First-principles data

compound; space group; theory; remark; result
MgPtAu2O4; P2/m; HSE06+SOC; -; "undoped electrical conductivity over relaxation time at 600 K 0.0042 ×10¹⁸ per Ω m s; undoped electrical conductivity over relaxation time at 900 K 0.087 ×10¹⁸ per Ω m s"
Ag2CdGeTe2Se2; Fmm2; r2SCAN+SOC; The undoped crystal's own electrons and holes change the coefficient by 10 μV/K or more up to 10¹⁹ per cm³ at 300 K, up to 10²⁰ at 600 K and up to 10²⁰ at 900 K, and the second set's often at heavier doping and lower temperature too. Those values, of which some even have their sign reversed, hang on the gap, and on giving electrons and holes the same relaxation time. r2SCAN usually makes a gap too narrow. HSE06 gives these bands a gap of 0.41 eV; "intrinsic c-axis conductivity per unit relaxation time (σc/τ) at T = 300 K 0.30 ×10¹⁸ per Ω m s; intrinsic c-axis conductivity per unit relaxation time (σc/τ) at T = 600 K 1.1 ×10¹⁸ per Ω m s; intrinsic c-axis conductivity per unit relaxation time (σc/τ) at T = 900 K 2.4 ×10¹⁸ per Ω m s"